First-principles data

We ran DFT (r2SCAN) on NaZnPuO5 (C2/c, #15) and found that its shortest Zn–O bond length is 1.92 Å, its shortest Pu–O bond length is 1.93 Å and its shortest Na–O bond length is 2.37 Å.
When Ir2GeSi (P4/nmm, #129) is calculated with DFT (LDA), the electronic density of states near the Fermi level (within about 0.2 eV) is 0.721 states/eV per atom.
We ran PET-OMat-S (machine-learned potential) on FeAg8 (I4/mmm, #139) and found that its B0 is 85 GPa.
We ran DFT (r2SCAN) on a neutral Rh_Cu center in LaRh2Cu4 (I4/mmm, #139) (28-atom supercell) and found that its electronic density of states near the Fermi level (within about 0.4 eV) is 0.749 states/eV per atom.
When Ge2SnSiO8 (Pmmm, #47) is calculated with TPSS, the directional harmonic mean hole mass ⟨1/mh*⟩⁻¹ is 1.448 m_0.
When Cu7Ge (Fm-3m) is calculated with GFN1-xTB (tight binding), the aggregate compressional wave velocity VP is 3.546 km s⁻¹, the vt (polycrystal) is 1.369 km s⁻¹ and the elastic-constant Debye temperature TD is 190.6 K.
We ran r2SCAN shifted to the HSE06 gap on Sr2Fe(CN)2 (Ibam, #72) and found that its calculated onset–gap separation (E_onset − E_gap) is 0.17 eV, its direct absorption onset at α = 10 μm⁻¹ is 1.74 eV, its absorption coefficient at 589 nm from direct transitions is 48 per μm and its ideal solar cell efficiency for a 0.5 μm thick absorber with direct absorption only is 26.3 %.
We ran DFT (r2SCAN) on Ca2LaPt (Cmcm, #63) and found that its total magnetic moment per atom is 0.1 Bohr magnetons per atom.
We ran DFT (LDA) on LaIr2Zn2 (I4/mmm, #139) and found that its electronic density of states near the Fermi level (within about 0.2 eV) is 0.528 states/eV per atom.
When barićite (Mg3(PO4)2·8H2O) is calculated with r2SCAN+rVV10, the second-order elastic constant C46 is -0.3 GPa.
When 68SiO2·32MgO glass is calculated with r2SCAN+rVV10 (remark: a learned potential made the glass), the high-frequency relative permittivity (ε∞) is 2.41 and the ε_static is 5.99.
When a two-dimensional structure of SrCaI4 (P2/m, #10) (number of layers: 2) is calculated with HSE06+D3, the cleaving energy is 0.1 J/m².
When Th2Pd2In (P4/mbm, #127) is calculated with DFT (r2SCAN), the bulk resistivity times mean free path along the axis where the product is largest is 20.5 ×10⁻¹⁶ Ω m².
We ran DFT (LDA) on KHfF5 (Immm, #71) and found that its minimum optical phonon frequency ω_min at the Γ point (imaginary modes negative) is -34.46 cm^-1.
We ran r2SCAN+rVV10 on Cs2NaSe2 (C2/m) and found that its electron band mass is 0.99 m_0.
We ran DFT (r2SCAN) on Ta2Fe3Si (P6_3/mmc, #194) and found that its total magnetic moment per atom is 0.0 Bohr magnetons per atom.
When V4NO (I4_1md, #109) is calculated with PET-OMat-S (machine-learned potential) (remark: without LO-TO splitting), the top zone-centre optical mode is 612 cm^-1.
We ran DFT-PBEsol on Heusler HoCu2In and found that its shear modulus is 46 GPa and its Young's modulus of elasticity is 120 GPa.
We ran GAM on an In_W center (12-fold site) in A15 tungsten (1/32 substitution) and found that its electronic density of states near the Fermi level (within about 0.4 eV) is 0.501 states/eV per atom.
We ran DFT (r2SCAN) on ScPdAgZn (F-43m, #216) and found that its volume-normalized absorption cross section of a small nanosphere in water (400–700 nm) is 28 μm²/μm³ and its volume-normalized absorption cross section of a small nanosphere in water (700–1350 nm) is 3.4 μm²/μm³.
We ran r2SCAN+U on Na4CrO4 (P-1, #2) and found that its second-order elastic constant C45 is 2.2 GPa, its second-order elastic constant C46 is -1.4 GPa and its second-order elastic constant C56 is 1.1 GPa.
When NaTaSe2 (P63/mmc) is calculated with hybrid DFT (HSE06), the ΔHf is -1.1 eV/atom.
When a film of trigonal SrMg2N2 (0001) on trigonal SrZn2P2 (0001) is calculated with r2SCAN+rVV10, the work of separation (WoS) is 0.94 J/m², the shortest distance across the interface is 2.00 Å and the interface dipole potential is -1.71 eV.
When a slab cut parallel to the (010) plane of PdNi2P (~8 Å thick, indexed on the ordered crystal's axes, outermost Pd replaced by Rh) is calculated with hybrid DFT (HSE06), the calculated Eg is 0.0 eV.
When YPt5Te (P4/mmm) is calculated with PET-OMat-S (machine-learned potential), the G_VRH is 44.41 GPa, the aggregate Young's modulus Y (VRH) is 121.1 GPa, the elastic stiffness constant C11 is 199.1 GPa, the elastic stiffness constant C12 is 129.2 GPa, the elastic stiffness constant C13 is 120.8 GPa and the elastic stiffness constant C33 is 193.8 GPa.
When BaMg3Ag (P6_3/mmc, #194) is calculated with DFT (r2SCAN), the CIE L* is 81, the CIELAB a* is 0.00, the b* value is 2 and the C* (CIELAB color) is 2.
When the (310) surface of ScW2Mo (F-43m) is calculated with DFT (r2SCAN), the surface formation energy is 2.5 J/m².
We ran DFT (r2SCAN) on Li3PmHo2S6 (C2/m) (remark: 4f levels left out) and found that its energy above the convex hull is 4 meV/atom and its ρ_calc is 4.60 g cm⁻³.
When V2NH (P-3m1, #164) is calculated with DFT (r2SCAN), the total magnetic moment per atom is 0.0 Bohr magnetons per atom.
We ran DFT (r2SCAN) on NbVCrMn (F-43m, #216) and found that its ε″ (interband, 0.5 eV) is 74, its ε″ (interband, 0.75 eV) is 29, its ε″ (interband, 1 eV) is 26, its ε″ (interband, 1.25 eV) is 29, its ε″ (interband, 1.5 eV) is 29 and its ε″ (interband, 2 eV) is 29.
We ran DFT (r2SCAN) on Ba2Zn3In5 (Ibam) (remark: metallic, and in good metals electrons carry most of the heat) and found that its Pugh ratio (K/G) is 1.65, its longitudinal sound velocity is 3.54 km s⁻¹, its S-wave velocity VS is 2.05 km s⁻¹, its Debye-averaged speed of sound is 2.27 km s⁻¹, its Debye characteristic temperature is 227 K and its glass limit of κ_lat is 0.48 W m-1 K-1.
When VCr2Pd9 (P4/mmm, #123) is calculated with DFT (r2SCAN), the mean Bader charge on vanadium atoms is 1.29 e, the mean Bader charge on chromium atoms is 1.01 e and the mean Bader charge on palladium atoms is -0.37 e.